- monoclinic Sr2ZnWO6, O vacancy (V_O), site multiplicity 4, Wyckoff letter e, coordinates 0.31 0.24 0.03: DD-RSH-CAM (remark: The perfect crystal gains by a distortion that a defect or a carrier set off in another calculation, so it is probably unstable at 0 K, and these numbers are for the undistorted form) (+2/+1) double donor level above the valence band 4.44 eV, (+2/+1) double donor level below the conduction band 1.40 eV
- IrNi3Au6Al2 (P3m1): HSE06 hybrid DFT (remark: doubtful: it includes the strain energy of another functional's geometry) heat of formation 0.00 eV/atom
- Pt3Pd2In (Fddd), at p = 7.5 GPa: PBEsol+DMFT largest long-lived d-shell local moment in the paramagnetic state 0.028 μ_B, largest instantaneous d-shell magnetic moment 0.706 μ_B, ratio of the quasiparticle effective mass to the band mass 1.015
- Sc2In2As3F3 (C2), on the lattice of Sc2In2P3F3: HSE06 hybrid DFT calculated direct band gap 0.806 eV, median optical transition energy 3.583 eV
- LiIn2SbTe2 (I-4m2), +1.5% biaxial strain in the (110) plane: DFT (PBEsol) total energy per atom referenced to zero strain 1.631 meV/atom, ⟨σ_∥⟩ (tension positive) 0.518 GPa
- MgHgSi2P4 (I-4), Mg vacancy (V_Mg), at the chemical potential limit most favorable to the defect: r2SCAN with HSE06 band edges (remark: further charges may be stable) ΔH_f (E_F = E_VBM + E_g/2) 1.76 eV
- K2In3 (I4/mmm): r2SCAN meta-GGA volume 35.8 Å³ per atom
- Nb5Si3 (I4/mcm), neutral Si vacancy, site 8h at 0.37 0.87 0, Si-rich: r2SCAN meta-GGA unrelaxed defect formation energy 3.13 eV, total moment difference (final − initial) 0.0 μ_B
- CaGa2Al2Ti5N10(01-12) (P3m1): r2SCAN meta-GGA surface energy 1.99 J m-2
- Sr2Pd6Ge (C2/m): r2SCAN meta-GGA bare plasma frequency ω_pl 3.42 eV, root-mean-square Fermi velocity 5.80 ×10⁵ m/s, λ × ρ_0 25.2 ×10⁻¹⁶ Ω m², lowest Drude plasma frequency 3.12 eV, largest intraband plasma frequency 3.92 eV, ρλ product along the best axis 19.4 ×10⁻¹⁶ Ω m²
- NaLiNb2S4 (P-3m1): HSE06 hybrid DFT calculated direct band gap 1.928 eV, hole conductivity effective mass (directional harmonic mean) 0.554 m_e, Hill shear modulus 58.95 GPa, isotropic Young's modulus in the Voigt–Reuss–Hill (VRH) scheme 144.3 GPa, stiffness matrix element C11 196.6 GPa, stiffness matrix element C12 54.43 GPa
- orthorhombic-I HfO2, hole transport: HSE06 + spin-orbit coupling (S²σ/τ)_max at room temperature 16 ×10¹⁰ W/(m K² s), (S²σ/τ)_max at T = 600 K 36 ×10¹⁰ W/(m K² s), (S²σ/τ)_max at T = 900 K 46 ×10¹⁰ W/(m K² s)
- KCeSiS4 (P21/m), (001) surface, ending in K over S, from the bulk band edges: r2SCAN+rVV10 surface EA 2.21 eV
- C4H14Al2N2O10P2 (P21/c): r2SCAN+rVV10 ⟨q_Bader⟩(N) -1.17 e, ⟨q_Bader⟩(H) 0.29 e, ⟨q_Bader⟩(Al) 2.60 e, ⟨q_Bader⟩(C) 0.28 e, ⟨q_Bader⟩(P) 3.89 e, ⟨q_Bader⟩(O) -1.58 e
- K2NaUCl6 (P21/c): r2SCAN+U volume 29.7 Å³ per atom
- MgCdSn2P4 (I-4): HSE06 + spin-orbit coupling intrinsic Seebeck coefficient at 900 K -535 μV/K